Simulation summary

hybrid DFT (HSE06) predicts that orthorhombic CN [No. 58] ((010) plane strained biaxially by -3%) has a mean atomic volume of 5.8 Å³ per atom. r2SCAN with HSE06 band edges gives a native Ti interstitial (Ti<sub>i</sub>) in geikielite (magnesium titanate) [No. 148] (remark: further charges may be stable) a (+3/+2) charge transition level above the VBM of 3.75 eV and a (+3/+2) charge transition level below the CBM of 1.55 eV. r2SCAN+U+rVV10 shifted to the HSE06 gap gives triclinic WHBr<sub>6</sub> [No. 2] an index of refraction at 589 nm for light polarized 69° from the c-axis of 2.35, an index of refraction at 589 nm for light polarized 29° from the c-axis of 2.60 and a n (λ = 589 nm, E at 25° to a) of 2.64. DFT (r2SCAN) gives GdFe2Ge2 [I4/mmm] an electric field gradient (EFG) V<sub>zz</sub> at gadolinium nuclei of -1.89 ×10²¹ V/m², an electric field gradient asymmetry η at the gadolinium nucleus of 0.00, an absolute value of the nuclear quadrupole coupling constant of gadolinium of 58.1 MHz, a highest-frequency Gd NQR line of 29.0 MHz, an electric field gradient (EFG) V<sub>zz</sub> at iron nuclei of -0.73 ×10²¹ V/m² and an electric field gradient asymmetry η at the iron nucleus of 0.00. DFT (r2SCAN) gives monoclinic Ba<sub>2</sub>Ti<sub>6</sub>O<sub>11</sub>N<sub>2</sub> [No. 12] an electric field gradient (EFG) V<sub>zz</sub> at barium nuclei of 15.7 ×10²¹ V/m², an electric field gradient asymmetry η at the barium nucleus of 0.50, an absolute value of the nuclear quadrupole coupling constant of barium of 89.7 MHz, a highest-frequency Ba NQR line of 46.7 MHz, an electric field gradient (EFG) V<sub>zz</sub> at nitrogen nuclei of 1.21 ×10²¹ V/m² and an electric field gradient asymmetry η at the nitrogen nucleus of 0.81. r2SCAN+D3(BJ) gives VWS3Se [P3m1] (remark: without LO-TO splitting) a highest phonon wavenumber at q = 0 (without LO–TO splitting) of 434 cm^-1. r2SCAN+rVV10 gives monoclinic CdSnBr<sub>4</sub> [No. 12] an elastic shear modulus of 8 GPa and a Young's modulus of elasticity of 22 GPa. DFT (r2SCAN) predicts that orthorhombic cobalt monoboride (CoB) [No. 63] (treated as non-magnetic) has a mass per unit volume of 7.59 g/cm3, an E<sub>coh</sub> of 5.73 eV atom⁻¹ and a DOS at E<sub>F</sub> of 0.313 per eV per atom. Measurements on CoB (orthorhombic, Pnma) find a density of 7.32 g/cm³. r2SCAN+rVV10 gives hexagonal Sb<sub>2</sub>Si<sub>3</sub>O<sub>9</sub> [No. 176] a one-dimensional rms displacement of Sb atoms at 298 K of 0.080 Å, a one-dimensional rms displacement of Si atoms at 298 K of 0.074 Å and a one-dimensional rms displacement of O atoms at 298 K of 0.108 Å. r2SCAN+rVV10 gives orthorhombic LiMg<sub>3</sub>Pd<sub>3</sub>GeSb<sub>2</sub> [No. 44] a mass per unit volume of 6.50 g/cm3, an energy relative to competing phases of 25 meV atom⁻¹, an E<sub>coh</sub> of 3.62 eV atom⁻¹ and a DOS at E<sub>F</sub> of 0.36 per eV per atom. optB88-vdW predicts that cubic potassium iodide (KI) [No. 225] has a lattice parameter along the a axis of 7.017 Å. Measurements on KI (Fm-3m) find a = 7.05 Å (298 K). r2SCAN+rVV10 with HSE06 band edges predicts that rhombohedral InSe (0001) with a cubic YSe (100) overlayer (remark: this method failed a lab check: a barrier's change between two metals on one substrate) has a φ<sub>Bn</sub> of 0.13 eV and a φ<sub>Bp</sub> of 0.99 eV. DFT (r2SCAN) predicts that a neutral N vacancy in MgSnN2 [Pna21] (site 4a at 0.09 0.13 0.38, N-rich) has a formation energy before geometry optimization of 2.11 eV. hybrid DFT (HSE06) predicts that the Zn 2p3/2 level in brannerite-type zinc metavanadate has a core-electron binding energy (CEBE) measured from the VB top of 1016.18 eV. r2SCAN+rVV10 predicts that monoclinic CdGe<sub>5</sub>Br<sub>12</sub> [No. 12] has an electron effective mass m* (in-plane) of 0.32 m₀, a density-of-states mass of conduction electrons of 0.99 m₀, a N<sub>c</sub> at 300 K of 2.5e+19 cm^-3, an energy difference between the first and second conduction bands of 0.41 eV, a m<sub>h</sub>* of 2.2 m₀ and an in-plane effective mass of holes of 2.7 m₀. DFT (r2SCAN) gives monoclinic Sc<sub>2</sub>Mo [No. 12] a Sc 3d contribution to N(E<sub>F</sub>) in states per eV per Sc atom of 0.73 and a Mo 4d contribution to N(E<sub>F</sub>) in states per eV per Mo atom of 0.61. DFT (r2SCAN) gives cubic copper manganese antimonide (MnCuSb) [No. 216] an energy released on N<sub>2</sub> uptake of 1.52 eV per molecule and a first-step gravimetric N<sub>2</sub> capacity of 3.9 %. r2SCAN+rVV10 gives Rb3Ce2YS6 [C2/m] an energy above the convex hull of 4 meV atom⁻¹, an E<sub>coh</sub> of 4.97 eV atom⁻¹ and a mass per unit volume of 3.94 g/cm3. DFT (r2SCAN) predicts that monoclinic Zr<sub>2</sub>Ti<sub>4</sub>Ga<sub>3</sub>N<sub>3</sub> [No. 15] has a NN Ti–N separation of 2.06 Å, a NN Zr–N separation of 2.29 Å and a closest Ga–Ga contact distance of 2.71 Å. r2SCAN+rVV10 predicts that cubic Gd<sub>2</sub>IrHg (100) [No. 225] has a work function φ of 3.10 eV. r2SCAN+U+rVV10 predicts that monoclinic cesium titanium trichloride (CsTiCl<sub>3</sub>) [No. 12] has an elastic shear modulus of 9.2 GPa, a Young's modulus of elasticity of 24.0 GPa, a Poisson's ratio σ of 0.30, a mass per unit volume of 3.43 g/cm3, a hydrostatic bulk modulus of 20.1 GPa and a universal anisotropy index A^U of 1.6. DFT (r2SCAN) predicts that orthorhombic Pb<sub>3</sub>O<sub>5</sub> [No. 64] has a mean atomic volume of 15.2 Å³ per atom. DFT (r2SCAN) predicts that Na3Sr2SbO6 [C2/m] has a mean atomic volume of 14.5 Å³ per atom. DFT (r2SCAN) gives BaSrBiSbO6 [F-43m] a NN Sb–O separation of 1.98 Å, a NN Bi–O separation of 2.28 Å, a NN Ba–O separation of 3.02 Å and a NN Sr–O separation of 3.02 Å.